Calculated properties

Crystal, Space group, System, Theory, Remark, Result
cuprite cuprous oxide (110) on top of tetragonal Ba3In2O6(001), -, -, r²SCAN+rVV10, -, work of separation W_sep 1.55 J m-2; shortest distance across the interface 1.78 Å; interface dipole Δ 1.44 eV
SmAsO4, I41/a, at 300 K, r2SCAN meta-GGA, -, intragrain lattice thermal conductivity along a for a grain size of 100 nm 6.2 W m-1 K-1; κL ∥ b (within one 100 nm grain) 6.2 W m-1 K-1; intragrain lattice thermal conductivity along c for a grain size of 100 nm 4.6 W m-1 K-1
fluorite-type AmO2, -, -, r2SCAN meta-GGA, -, wavelength of the reflectance dip 560 nm; reflectivity at the bottom of the spectral dip 6 %
MgTaN2, I41/amd, "(101) surface, 3.8 Å film", HSE06 hybrid DFT, -, calculated band-gap energy 0.88 eV
SrTaO2N, Cc, -, r2SCAN meta-GGA, signs depend on the cell's orientation, e11 component of the piezoelectric stress tensor -0.79 C m⁻²; e12 component of the piezoelectric stress tensor -4.16 C m⁻²; e13 component of the piezoelectric stress tensor -3.08 C m⁻²; e15 component of the piezoelectric stress tensor 3.80 C m⁻²; e24 component of the piezoelectric stress tensor 0.38 C m⁻²; e26 component of the piezoelectric stress tensor 0.95 C m⁻²
AgNi(CO3)2, C2/c, -, r²SCAN+U shifted to the HSE06 gap, -, zero-frequency electronic refractive index 2.24; optical permittivity ε_opt 5.01; n at 589 nm 2.25; long-wavelength birefringence 0.657; birefringence at 589 nm 1.041; direct absorption onset at α = 1 μm⁻¹ 1.83 eV
Nb2CP, P63/mmc, "C and P on each other's sites, charge: 0", r2SCAN meta-GGA, -, antisite pair formation energy (nearby sites) 3.17 eV
C4H4N6S2, C2/c, -, r²SCAN+rVV10 shifted to the HSE06 gap, -, direct absorption onset at α = 1 μm⁻¹ 4.77 eV; calculated E_onset − Eg 0.05 eV; direct absorption onset at α = 10 μm⁻¹ 4.99 eV; optical absorption coefficient for vertical transitions at a wavelength of 589 nm 0.00 per μm; photovoltaic efficiency limit of a 0.5 μm film from direct optical transitions 0.0 %
AgBiCr2O8, I-4, -, r²SCAN+SOC, "The undoped crystal's own electrons and holes change the coefficient by 10 μV/K or more up to 10¹⁹ per cm³ at 900 K, and the second set's often at heavier doping and lower temperature too. Those values hang on the gap, and on giving electrons and holes the same relaxation time. r2SCAN usually makes a gap too narrow. HSE06 gives these bands a gap of 2.28 eV; The holes are so heavy that they may hop rather than move in bands, which the calculation assumes", "a-axis Seebeck coefficient αa (undoped, T = 900 K) -553 μV/K; intrinsic Scc(900 K) -544 μV/K"
Sr3SeTe2, Immm, -, PET-OMat-S (machine-learned potential), without LO-TO splitting, maximum zone-center phonon frequency (no LO-TO splitting) 132 cm-1
YBiNi2O6, R3, at 600 K, r²SCAN+U, -, phonon frequency below which 50% of the heat is carried 56 cm-1; phonon frequency below which 90% of the heat is carried 114 cm-1
Ag3Zn2Ga3, P-1, -, r2SCAN meta-GGA, -, partial DOS of Ag 4d states at EF per eV and Ag atom 0.061; partial DOS of Zn 3d states at EF per eV and Zn atom 0.009; partial DOS of Ga 4s states at EF per eV and Ga atom 0.093; partial DOS of Ga 4p states at EF per eV and Ga atom 0.39